DFT results

Task: estimate the DFT-PBEsol result for Sn2GeSi in P-4m2, tetragonal.
Answer: cell volume V 110.9 Å³, number of formula units Z 1 and volume per atom 27.73 Å³

Q: What does DFT-r2SCAN give for LiMgZnBeScSe5 in Pc, monoclinic?
A: The cell volume V is 820.4 Å³ and the number of formula units Z is 4.

Q: What does DFT-PBEsol give for Sn5C in P3m1, trigonal?
A: The cell volume V is 169.0 Å³ and the number of formula units Z is 1.

Task: estimate the DFT-r2SCAN result for AuCu3-type YSn3 in Pm-3m.
Answer: cell volume V 103.8 Å³ and number of atoms in the cell 4

Q: What does DFT (LDA) give for SrMg2 in P6_3/mmc, hexagonal?
A: The cell volume V (12 atoms) is 348.7 Å³.

Q: What does rigid-ion Morse (force field) give for ZrTi2GeO8 in Cm, monoclinic?
A: The cell volume V (24 atoms) is 285.9 Å³.

Task: estimate the DFT-r2SCAN result for NaAgAs2S4 in P1, triclinic.
Answer: cell volume V 179.8 Å³ and number of atoms in the cell 8

Q: What does PET-OMAD-S (machine-learned potential) give for HfZrGe2 in P4/mmm, tetragonal?
A: The cell volume V is 78.14 Å³ and the number of formula units Z is 1.

Q: What does DFT-r2SCAN give for YAgZn in P-6m2?
A: The cell volume V (3 atoms) is 63.27 Å³.

Task: estimate the PET-MAD-S 1.6 (machine-learned potential) result for LiLaPbP2 in Pmmm.
Answer: cell volume V (Z = 1) 110.7 Å³ and volume per atom 22.15 Å³

Task: estimate the DFT-r2SCAN result for Sr2Y2(CN2)5 in C2/m, monoclinic.
Answer: cell volume V 551.0 Å³ and number of formula units Z 2

Task: estimate the PW91 result for Zr2NiPdSn2 in P-4m2, tetragonal.
Answer: cell volume V (Z = 1) 123.8 Å³

Q: What does rev-vdW-DF2 give for PbZnS2 in P-6m2, hexagonal?
A: The cell volume V is 222.6 Å³, the number of formula units Z is 2 and the volume per atom is 27.82 Å³.

Task: estimate the r2SCAN+rVV10 result for CuSO4·H2O in C2/c, monoclinic.
Answer: cell volume V (Z = 4) 340.9 Å³

Q: What does r2SCAN+rVV10 give for TlBa8InSb6O24 in I-4m2, tetragonal?
A: The cell volume V is 1186 Å³ and the number of formula units Z is 2.

Q: What does SevenNet-0 (machine-learned potential) give for rock-salt InAs in Fm-3m?
A: The cell volume V (Z = 4) is 190.5 Å³.